Simulation summary

Cl₂Cs₂Se₃Ta₁₆Te₅ (space group Cm) by a learned potential, on a structure that the potential relaxed and DFT didn't → volume by a learned potential, on a structure that it relaxed and DFT didn't 23.00 Å³ per atom, formation energy by a learned potential, on a structure that it relaxed and DFT didn't -0.617 eV per atom, energy above rivals by a learned potential, on a structure that it relaxed and DFT didn't 38 meV per atom
CaPd7 (space group P63/mmc) by a learned potential, on a structure that the potential relaxed and DFT didn't → volume by a learned potential, on a structure that it relaxed and DFT didn't 15.44 Å³ per atom, formation energy by a learned potential, on a structure that it relaxed and DFT didn't -0.267 eV per atom, energy above rivals by a learned potential, on a structure that it relaxed and DFT didn't 7 meV per atom